Simulation summary

Q: What does PBE give for PbRuS4 in Cmmm?
A: The conventional cell volume is 272.3 Å³, the number of formula units Z is 2 and the volume per atom is 22.69 Å³.